Ti₅Se₂S₂ [C2/m, no. 12]; PET-OMAD-S (machine-learned potential); polycrystalline transverse sound velocity: 2.892 km/s; Debye temperature from elastic wave velocities: 374.0 K